First-principles data

## Pd9AgBi2 (space group No. 123)
r²SCAN results
shear modulus: 39.3 GPa
Young's modulus: 108 GPa
Poisson ratio: 0.38
density: 12.4 g/cm³
hydrostatic bulk modulus: 147 GPa
universal anisotropy index: 1.2

## Rb2Zn(N3)4 (space group No. 29)
r²SCAN results
shear modulus: 7.6 GPa
Young's modulus: 19.8 GPa
Poisson ratio: 0.29
density: 2.70 g/cm³
hydrostatic bulk modulus: 15.2 GPa
universal anisotropy index: 0.81